chalcopyrite BeSiAs2 by PBEsol, with HSE06's band energies => weighted hole mobility μ(m*_DOS/me)^(3/2) 300 cm2/V·s, basal-plane hole mobility (tetragonal, trigonal or hexagonal crystal) 650 cm2/V·s